Crystal & Space group & Method & Remark & Magnetic moment per formula unit [μB] \\
\hline
MgFeIr3Be & No. 156 & DFT-r2SCAN & - & 0.00 \\
ErTh3As4 & Pm-3m & DFT-r2SCAN & 4f moments left out & 0.00 \\